Simulation summary

With r²SCAN+rVV10, we obtain for AgCsTe₂ (C2/m) a closest Te–Te contact distance of 2.81 Å, a first-neighbor distance r(Ag–Te) of 2.85 Å and a first-neighbor distance r(Cs–Te) of 3.84 Å. With r²SCAN+rVV10, we obtain for LaSrRbBr₆ (P3̄1c) a first-neighbor distance r(La–Br) of 2.95 Å, a first-neighbor distance r(Sr–Br) of 3.04 Å and a first-neighbor distance r(Rb–Br) of 3.39 Å. With r²SCAN+rVV10, we obtain for C₂₄H₃₄N₄NiS₄ (P1̄) a first-neighbor distance r(H–C) of 1.08 Å, a first-neighbor distance r(N–C) of 1.32 Å, a closest C–C contact distance of 1.39 Å, a first-neighbor distance r(C–S) of 1.71 Å and a first-neighbor distance r(Ni–S) of 2.19 Å. Calculations on cubic spinel zinc indate with r2SCAN meta-GGA yield a first-neighbor distance r(Zn–O) of 2.02 Å and a first-neighbor distance r(In–O) of 2.18 Å. With r2SCAN meta-GGA, we obtain for Y₅BSe₄ (I4/m) a first-neighbor distance r(Y–B) of 2.58 Å and a first-neighbor distance r(Y–Se) of 2.86 Å. Calculations on Ga₂FeY (Cmmm) with r2SCAN meta-GGA yield a first-neighbor distance r(Fe–Ga) of 2.41 Å and a first-neighbor distance r(Y–Ga) of 3.14 Å. Calculations on Au₂GeP₂ (C2/m) with r2SCAN meta-GGA yield a closest P–P contact distance of 2.20 Å, a first-neighbor distance r(Au–P) of 2.35 Å and a first-neighbor distance r(Ge–P) of 2.37 Å. With r2SCAN meta-GGA, we obtain for LaSr₂F₇ (P3m1) a first-neighbor distance r(La–F) of 2.38 Å, a first-neighbor distance r(Sr–F) of 2.41 Å and a closest F–F contact distance of 2.45 Å. With r2SCAN meta-GGA, we obtain for RaSrBiCmO₆ (P1̄) a first-neighbor distance r(Bi–O) of 2.11 Å, a dNN(Cm–O) of 2.27 Å, a first-neighbor distance r(Sr–O) of 2.58 Å and a first-neighbor distance r(Ra–O) of 2.81 Å. With r2SCAN meta-GGA, we obtain for Rh3Cu (C2/m) a first-neighbor distance r(Rh–Cu) of 2.64 Å and a closest Rh–Rh contact distance of 2.64 Å. Calculations on Ti2PdCuGa2 (P-6m2) with r2SCAN meta-GGA yield a first-neighbor distance r(Cu–Ga) of 2.47 Å, a first-neighbor distance r(Pd–Ga) of 2.47 Å and a closest Ti–Ti contact distance of 2.81 Å. Calculations on MnHgLi₂Br₆ (R3) with r²SCAN+U+rVV10 yield a first-neighbor distance r(Mn–Br) of 2.64 Å, a first-neighbor distance r(Li–Br) of 2.65 Å and a first-neighbor distance r(Hg–Br) of 2.72 Å.